Computed values

- CaAgSb (Pnma): r2SCAN + spin-orbit coupling (remark: The undoped crystal's own electrons and holes change the coefficient by 10 μV/K or more up to 10¹⁸ per cm³ at 300 K, up to 10¹⁹ at 600 K and up to 10¹⁹ at 900 K, and the second set's often at heavier doping and lower temperature too. Those values hang on the gap, and on giving electrons and holes the same relaxation time. r2SCAN usually makes a gap too narrow. HSE06 gives these bands a gap of 0.33 eV) undoped conductivity σ along lattice vector c divided by scattering time τ at 600 K 1.3 ×10¹⁸ per Ω m s, undoped conductivity σ along lattice vector c divided by scattering time τ at 900 K 3.3 ×10¹⁸ per Ω m s
- trigonal NpAcErO<sub>6</sub> (P-31c, No. 163): DFT-r2SCAN Np local moment (4f moments not included) 1.02 μ_B, O local moment (4f moments not included) -0.04 μ_B
- tetragonal Pt<sub>5</sub>Ru (P4/mmm, No. 123): DFT-PBEsol E<sub>f</sub> 0.0 eV atom⁻¹
- tetragonal GaNb (0 0 1) surface (I4<sub>1</sub>/amd, No. 141), d<sub>slab</sub> = 14.8 Å: DFT-HSE06 density of states within about 0.2 eV of the Fermi energy 0.518 states/eV per atom
- IO3 (P-1): r2SCAN+rVV10 elastic stiffness C11 50.8 GPa, elastic stiffness C12 26.4 GPa, elastic stiffness C13 18.0 GPa, elastic stiffness C22 131 GPa, elastic stiffness C23 53.4 GPa, elastic stiffness C33 135 GPa
- monoclinic AgPt<sub>2</sub>B (1 1 0) surface (P2<sub>1</sub>/m, No. 11), d<sub>slab</sub> = 12.5 Å: DFT-PBEsol theoretical bandgap energy 0.0 eV
- monoclinic ZrMgK<sub>2</sub>Se<sub>3</sub>S (C2/m, No. 12), C2/m configuration, 50% heteroatomic pairs: DFT-PBEsol E<sub>f</sub> -1.4 eV atom⁻¹
- tetragonal ordered Ga<sub>0.5</sub>Al<sub>0.5</sub>Sb (P-4m2, No. 115), Sb vacancy, at the chemical potential limit most favorable to the defect: r2SCAN+rVV10 with HSE06 band edges defect formation energy with E<sub>F</sub> halfway between the VBM and CBM 2.99 eV
- monoclinic NpY<sub>2</sub>Na<sub>3</sub>Se<sub>6</sub> (C2/m, No. 12): r2SCAN+rVV10 shifted to the HSE06 gap long-wavelength limit of the optical refractive index n<sub>∞</sub> 2.38, electronic dielectric constant 5.65, RI at 589 nm 2.64, optical birefringence (λ → ∞) 0.216, 589 nm birefringence 0.458, optical absorption edge at 1 μm⁻¹ (direct transitions only) 2.23 eV
- cubic InP (F-43m, No. 216), Be–O complex (Be<sub>In</sub>–O<sub>P</sub>): DFT-r2SCAN transition level (0/2+) above E<sub>v</sub> -0.11 eV
- BaZnSiO4 (Pna21): DFT-r2SCAN average volume per atom 15 Å3/atom
- tetragonal Ag<sub>2</sub>MgSiSe<sub>4</sub> (I-42m, No. 121), uniaxially strained by -1.5% along [001]: DFT-HSE06 theoretical lowest direct band-gap energy E<sub>dir</sub> 1.833 eV, E(ε) − E(0) 0.588 meV per atom, stress along the uniaxial loading direction (positive for tension) -0.488 GPa